DFT results

LDA predicts that AlScY2O6 in R3 has a unit cell volume (hexagonal axes, Z = 3) of 349.9 Å³.
MACE-MPA-0+D3(BJ) (machine-learned potential) gives ordered GaP0.5As0.5 in Pmc2_1 a unit cell volume (8 atoms) of 173.1 Å³.
GGA-PBE gives AuAgTe in Cmcm a unit cell volume (12 atoms) of 317.0 Å³ and a volume per atom of 26.42 Å³.
WC gives Al2AgCo in Cmme a cell volume V of 220.4 Å³ and a number of atoms in the cell of 16.
PBE+D3(BJ) gives Ga3NAs2 in I-4m2 a unit-cell volume (Z = 2) of 225.2 Å³ and a volume per atom of 18.77 Å³.
GGA-PBEsol gives Fe4Ti3Ge in Im-3m a volume of the conventional unit cell of 192.3 Å³ and a number of formula units Z of 2.
GGA-PBE predicts that Ge4Si3C in P3m1 has a cell volume of 157.4 Å³ and a number of atoms in the cell of 8.
HSE gives CaNb2O6 in Cmcm a volume of the unit cell of 464.0 Å³, a number of atoms in the cell of 36 and a volume per atom of 12.89 Å³.